Calculated properties

Tl2Nb3Br9 (space group C2/m) by r2SCAN+rVV10 -> CV at 50 K 157 J/(mol K), CV at 100 K 259 J/(mol K), CV at 200 K 319 J/(mol K), CV at 298 K 335 J/(mol K), CV at 600 K 346 J/(mol K), CV at 1000 K 349 J/(mol K)
B6C (space group R-3m) by r²SCAN -> CV at 50 K 0.7 J/(mol K), CV at 100 K 7.0 J/(mol K), CV at 200 K 39.2 J/(mol K), CV at 298 K 74.9 J/(mol K), CV at 600 K 135.1 J/(mol K), CV at 1000 K 158.2 J/(mol K)
CuInMo2O8 (space group C2/c) by r²SCAN -> CV at 50 K 36 J/(mol K), CV at 100 K 96 J/(mol K), CV at 200 K 181 J/(mol K), CV at 298 K 227 J/(mol K), CV at 600 K 276 J/(mol K), CV at 1000 K 290 J/(mol K)
BaSrMgSe3 (space group Pnma) by r2SCAN+rVV10 -> CV at 50 K 63.6 J/(mol K), CV at 100 K 108.6 J/(mol K), CV at 200 K 135.6 J/(mol K), CV at 298 K 142.8 J/(mol K), CV at 600 K 148.2 J/(mol K), CV at 1000 K 148.8 J/(mol K)
La2AgS4 (space group P21/c) by r²SCAN -> CV at 50 K 58.8 J/(mol K), CV at 100 K 110.6 J/(mol K), CV at 200 K 151.2 J/(mol K), CV at 298 K 163.1 J/(mol K), CV at 600 K 171.5 J/(mol K), CV at 1000 K 173.6 J/(mol K)
strontium arsenide (Sr3As2) (space group Pnma) by r2SCAN+rVV10 -> CV at 50 K 57.0 J/(mol K), CV at 100 K 99.0 J/(mol K), CV at 200 K 117.5 J/(mol K), CV at 298 K 121.5 J/(mol K), CV at 600 K 124.0 J/(mol K), CV at 1000 K 124.5 J/(mol K)
trigonal yttrium oxysulfide (Y2O2S) by r²SCAN -> CV at 50 K 13.5 J/(mol K), CV at 100 K 46.0 J/(mol K), CV at 200 K 87.5 J/(mol K), CV at 298 K 104.5 J/(mol K), CV at 600 K 119.0 J/(mol K), CV at 1000 K 122.5 J/(mol K)
BaPr2MnS5 (space group I4/mcm) by r²SCAN -> CV at 50 K 75.6 J/(mol K), CV at 100 K 144.9 J/(mol K), CV at 200 K 194.4 J/(mol K), CV at 298 K 209.7 J/(mol K), CV at 600 K 220.5 J/(mol K), CV at 1000 K 223.2 J/(mol K)